R-3m YOF(0001) on Pm-3m PbTiO3(100)
functional: r²SCAN+rVV10
interfacial work of separation: 0.661 J/m2
minimum interfacial distance: 2.11 Å
interfacial dipole shift: -0.260 eV

Ce2H2ICl3 (P3m1, #156)
functional: r²SCAN+rVV10
electron effective mass in the ab plane: 39 mₑ